Computed values

Ni₅Pt₆Ga [Cmmm]
functional: r2SCAN
DOS at EF: 0.85 per eV per atom

zincblende BN, interstitial S diffusion, 2+ charge state, unpaired electrons: 2
functional: r2SCAN
remark: If the spin changes on the way, to 0 unpaired electrons, the barrier in r2SCAN could be as low as 4.10 eV; If the spin changes on the way, to 0 unpaired electrons, the barrier in HSE06 could be as low as 4.08 eV; this method missed its lab check
migration barrier in all three dimensions: 4.83 eV

AgGaSe₂(101) [I4̄2d] grown on ZnSnAs₂(101) [I4̄2d]
functional: r2SCAN+rVV10 with dielectric-dependent hybrid r2SCAN band edges
remark: this method missed its lab check
valence band lineup (film measured from the substrate): -1.17 eV
conduction band lineup (film measured from the substrate): -0.19 eV

Tl₂EuP₂S₇ [P1̄]
functional: r2SCAN+rVV10
Fermi-level DOS including spin-orbit effects: 0.36 per eV per atom

TiGeSi [Cmcm], (010) slab
functional: RPBE
RPBE ΔE_ads(*H): 0.202 eV

CaH₂(001) [Pnma] contacted by Au(100) [Fm3̄m], coincidence cell 3
functional: r2SCAN+rVV10 with HSE06 band edges
remark: this method failed a lab check: a barrier's change between two metals on one substrate
Ec − EF at the interface: 1.87 eV
EF − Ev at the interface: 2.26 eV

KNaWS₄ [P2₁/m]
functional: r2SCAN+rVV10
energy above the ground-state hull: 0.0 meV/atom
atomisation energy per atom: 4.31 eV/atom
density ρ: 3.37 g/cm³
DFT+SOC formation energy: -1.046 eV/atom

K4TlY3O8 [R-3m]
functional: r2SCAN
r2SCAN gap without SOC: 2.16 eV

Ba₆Zn₇F₂₆ [C2/m]
functional: r2SCAN+rVV10
density ρ: 5.47 g/cm³
decomposition energy (negative if stable): -1 meV/atom
atomisation energy per atom: 4.63 eV/atom

BaAgBiTe₃ [P2₁/m]
functional: r2SCAN+rVV10
Pugh's ratio B/G: 1.90
longitudinal acoustic velocity: 2.94 km s⁻¹
transverse acoustic velocity: 1.64 km s⁻¹
mean sound speed: 1.82 km s⁻¹
Debye temperature θD: 167 K
κL,min: 0.33 W/(m K)

AgTaO₃ [C2/m]
functional: rev-vdW-DF2
calculated Eg: 1.83 eV

TiMoSn [I4/mmm]
functional: r2SCAN
elastic constant C11: 169 GPa
elastic constant C12: 104 GPa
elastic constant C13: 101 GPa
elastic constant C33: 191 GPa
elastic constant C66: 50.0 GPa